First-principles data

Calculations on TiAg5Hg (Pmma) with r²SCAN yield a magnetic moment of 0.00 μB per formula unit.
With r2SCAN+rVV10, we obtain for Hf2NF2 (P-3m1) a total spin moment of 0.00 μB/formula unit.
With HSE06, we obtain for EuMg2Ag (Cmcm) (remark: other calculations of this phase find no net moment) a net magnetic moment of 7.34 μB per formula unit.
Calculations on CsZr3CoP2S2 (R-3m) with r²SCAN yield a magnetic moment per formula unit of 0.00 μB.
Calculations on Fr2Cu3SnF12 (R-3m) with r²SCAN yield a total magnetic moment of 1.00 μB per formula unit.
Calculations on Mg4PbBi (P4/mmm) with r²SCAN yield a net moment of 0.00 μB/formula unit.
Calculations on NiMnTi2O6 (R3) with r2SCAN+U yield a net moment of 0.00 μB per formula unit.
Calculations on MgBeS2 (P3m1) with r2SCANh yield a net moment of 0.00 μB/formula unit.
With r²SCAN, we obtain for BaSbF5 (Pbcm) a net moment of 0.00 μB per formula unit.
Calculations on SrSn4 (R-3m) with r²SCAN yield a net moment of 0.00 μB per formula unit.
Calculations on Ti2O3(SO4) (Cccm) with r²SCAN yield a magnetic moment per formula unit of 0.00 μB.
Calculations on CsRbMg2Bi2 (P4mm) with r2SCAN+rVV10 yield a total spin moment of 0.00 μB per formula unit.
Calculations on Ba2PbMnO6 (Fm-3m) with PBE yield a magnetic moment per formula unit of 3.0 μB.
Calculations on PrPdCd4 (P-6m2) with r²SCAN (remark: 4f moments left out) yield a net moment of 0.00 μB per formula unit.
With r2SCAN+rVV10, we obtain for RhVS4 (P-3m1) (remark: the magnetic order is undecided) a net magnetic moment per formula unit of 0.47 μB.
With LDA+U, we obtain for spinel CuGa2O4 (Fd-3m) (remark: another spin order may be lower) a net magnetic moment per formula unit of 1.00 μB.